compound  space group  system  theory  result
MgAs4  P41212  Si on As's site, site 8b at 0.07 0.68 0.8  DD-RSH-CAM  transition level above valence band (+1/0) 0.30 eV; transition level below conduction band (+1/0) 1.17 eV; transition level above valence band (0/-1) 0.38 eV; transition level below conduction band (0/-1) 1.09 eV
orthorhombic TiTaCo intermetallic  Fmmm  +1.5% biaxial strain in the (010) plane  DFT (r2SCAN)  density of states within about 0.2 eV of the Fermi level 1.070 states/eV per atom; energy relative to the unstrained cell 4.968 meV/atom; mean in-plane stress, positive in tension 3.405 GPa